Computed values

Crystal  Symmetry  Theory  Result
TaCoPd  #12  DFT-r2SCAN  mean Bader charge (Ta) 1.29 e; mean Bader charge (Co) -0.44 e; mean Bader charge (Pd) -0.85 e
Ti3CoN  #63  DFT-r2SCAN  mean Bader charge (Ti) 1.29 e; mean Bader charge (Co) -2.00 e; mean Bader charge (N) -1.87 e
NaSbP2S6  #14  DFT-r2SCAN  mean Bader charge (Na) 0.89 e; mean Bader charge (Sb) 1.34 e; mean Bader charge (P) 1.35 e; mean Bader charge (S) -0.82 e
Cs2UBr6  #225  r2SCAN+U  mean Bader charge (Cs) 0.88 e; mean Bader charge (U) 2.24 e; mean Bader charge (Br) -0.67 e